First-principles data

Calculations on the (100) surface of η-Nb3Fe3N (Fd-3m) (ending in half a plane of Nb over Nb) with r2SCAN yield an atom-projected moment m of the Fe atoms closest to the surface of 2.93 Bohr magnetons.

Calculations on Rb2NaCrOF5 (Fmm2) with r2SCAN+U yield a saturation magnetisation μ_0M_s of 0.16 T.